Compound  Space group  Theory  Remark  Result
orthorhombic W₃MoS₈  Imm2  GFN1-xTB (tight binding)  doubtful: it relaxed to a cell whose proportions differ from the given one's by over 8%  unit cell volume 411.8 Å³; number of formula units Z 2
Ta3MoW2Al2  I4mm  optB88-vdW  -  unit cell volume 266.7 Å³; number of formula units Z 2
FeCr2S4  C2/m  r²SCAN  -  unit cell volume 189.8 Å³; number of atoms in the cell 14
monoclinic TiSiCO₆  P2  SevenNet-l3i5 (machine-learned potential)  -  unit cell volume 121.8 Å³; number of formula units Z 1; volume per atom 13.53 Å³
cubic AlNbO₄  F-43m  PBEsol  -  unit cell volume (Z = 4) 566.7 Å³; volume per atom 23.61 Å³
tetragonal Ag₃Pt₄  I4/mmm  PBEsol  -  unit cell volume (Z = 2) 218.5 Å³
Ca3PBrCl2  P4/mmm  PBEsol  -  unit cell volume 184.3 Å³; number of atoms in the cell 7
tetragonal ScHfZr₂  P4/mmm  mBEEF  -  unit cell volume 90.81 Å³; number of formula units Z 1
hexagonal LaNbGe₃  P6₃/mmc  r²SCAN+rVV10  -  unit cell volume 205.9 Å³; number of atoms in the cell 10
rhombohedral Mg₂YTaO₆  R3  r²SCAN  -  unit cell volume (hexagonal axes, 30 atoms) 347.9 Å³
cubic PdSe₂  -  PET-OMAD-S (machine-learned potential)  -  unit cell volume 232.7 Å³; number of atoms in the cell 12; volume per atom 19.40 Å³
monoclinic Au₄MnCu  P2/m  SevenNet-0 (machine-learned potential)  -  unit cell volume (Z = 1) 99.23 Å³